When K2MgHf2Se6 in C2/m is calculated with r2SCAN+rVV10, the E above hull is 0.0 meV per atom, the E_coh is 4.60 eV per atom, the volumetric mass density is 5.16 g/cm^3 and the ΔH_f (incl. SOC) is -1.573 eV per atom.
We ran r2SCAN on NaBeAs in P6_3/mmc and found that its E above hull is 0.0 meV per atom, its E_coh is 3.12 eV per atom and its volumetric mass density is 3.17 g/cm^3. Measurements on it find a density of 3.16 g/cm³ (Ni2In type, directly measured density).
We ran r2SCAN on Na2SnSiO4(CO3) in P2_1/m and found that its E above hull is 26 meV per atom, its E_coh is 5.27 eV per atom, its volumetric mass density is 3.34 g/cm^3 and its ΔH_f (incl. SOC) is -2.133 eV per atom.
We ran r2SCAN+rVV10 on Rb5SI2Br in Cmcm and found that its E above hull is 44 meV per atom, its E_coh is 2.86 eV per atom, its volumetric mass density is 3.39 g/cm^3 and its ΔH_f (incl. SOC) is -1.559 eV per atom.
When TlIn3F10 in Pmma is calculated with r2SCAN, the E above hull is 0.0 meV per atom, the E_coh is 4.00 eV per atom, the volumetric mass density is 5.92 g/cm^3 and the ΔH_f (incl. SOC) is -2.692 eV per atom.
When Sr4SbAsO in I4mm is calculated with r2SCAN+rVV10, the E above hull is 0.0 meV per atom, the E_coh is 4.22 eV per atom, the volumetric mass density is 4.62 g/cm^3 and the ΔH_f (incl. SOC) is -1.865 eV per atom.
When KNaHgBr4 in P2_1/m is calculated with r2SCAN+rVV10, the E above hull is 57 meV per atom, the E_coh is 2.52 eV per atom, the volumetric mass density is 4.35 g/cm^3 and the ΔH_f (incl. SOC) is -1.268 eV per atom.
We ran r2SCAN+rVV10 on Pb2Zr3S8 in C2/m and found that its E above hull is 35 meV per atom, its E_coh is 5.18 eV per atom, its volumetric mass density is 4.79 g/cm^3 and its ΔH_f (incl. SOC) is -1.390 eV per atom.
When Na3MgIr2O6 in C2/m is calculated with r2SCAN, the E above hull is 0.0 meV per atom, the E_coh is 4.61 eV per atom, the volumetric mass density is 7.39 g/cm^3 and the ΔH_f (incl. SOC) is -1.604 eV per atom.
We ran r2SCAN on SrCu2S2 in Fddd and found that its E above hull is 82 meV per atom, its E_coh is 4.14 eV per atom and its volumetric mass density is 4.90 g/cm^3.
We ran r2SCAN on Al2Mo3O12 in Pbcn and found that its E above hull is 0.0 meV per atom, its E_coh is 5.88 eV per atom and its volumetric mass density is 3.42 g/cm^3.
When C8H12Cl2N6O4 in C2/c is calculated with r2SCAN+rVV10, the E above hull is 182 meV per atom, the E_coh is 4.58 eV per atom and the volumetric mass density is 1.88 g/cm^3.
When AcBeThN3 in P2_1/m is calculated with r2SCAN, the E above hull is 17 meV per atom, the E_coh is 6.07 eV per atom, the volumetric mass density is 8.80 g/cm^3 and the ΔH_f (incl. SOC) is -1.468 eV per atom.
We ran r2SCAN on Ag3Cl2F in Cmc2_1 and found that its E above hull is 13 meV per atom, its E_coh is 2.82 eV per atom and its volumetric mass density is 5.83 g/cm^3.
We ran r2SCAN+U on RaV2(P2O7)2 in P-1 and found that its E above hull is 0.0 meV per atom, its volumetric mass density is 3.84 g/cm^3 and its ΔH_f (incl. SOC) is -2.700 eV per atom.
We ran r2SCAN on La3Al2Ge3 in Cmcm and found that its E above hull is 94 meV per atom, its E_coh is 4.57 eV per atom and its volumetric mass density is 5.94 g/cm^3.
We ran r2SCAN+U on CsRb2UF8 in I-4m2 and found that its E above hull is 11 meV per atom and its volumetric mass density is 4.74 g/cm^3.
When GeSiS4 in I-4 is calculated with r2SCAN, the E above hull is 9 meV per atom, the E_coh is 3.97 eV per atom and the volumetric mass density is 2.72 g/cm^3.
We ran r2SCAN+U on BaVWO6 in C2 and found that its E above hull is 48 meV per atom and its volumetric mass density is 5.87 g/cm^3.
We ran r2SCAN+rVV10 on Rb2Sc2PaTe6 in C2/m and found that its E above hull is 3 meV per atom, its E_coh is 4.27 eV per atom, its volumetric mass density is 5.06 g/cm^3 and its ΔH_f (incl. SOC) is -1.352 eV per atom.
We ran r2SCAN+U+rVV10 on Co3TeO8 in P2/c and found that its E above hull is 141 meV per atom, its volumetric mass density is 5.67 g/cm^3 and its ΔH_f (incl. SOC) is -0.994 eV per atom.
When OsOCl3 in P4_2/mnm is calculated with r2SCAN+rVV10, the E above hull is 0.0 meV per atom, the E_coh is 3.89 eV per atom, the volumetric mass density is 5.03 g/cm^3 and the ΔH_f (incl. SOC) is -0.827 eV per atom.
We ran r2SCAN on orthorhombic perovskite CdHfO3 and found that its E above hull is 18 meV per atom, its E_coh is 5.96 eV per atom, its volumetric mass density is 9.05 g/cm^3 and its ΔH_f (incl. SOC) is -2.762 eV per atom.
We ran r2SCAN+rVV10 on PdIBr in P2_1/c and found that its E above hull is 0.0 meV per atom, its E_coh is 2.80 eV per atom, its volumetric mass density is 6.02 g/cm^3 and its ΔH_f (incl. SOC) is -0.333 eV per atom.